crystal  space group  system  method  V/N [A^3/atom]
B2AsSb  P-4m2  uniaxial strain ∥ [001]: -1.5%  PET-OMat-S (machine-learned potential)  16.0
RbHgBiBr6  P312  -  PBEsol  38.3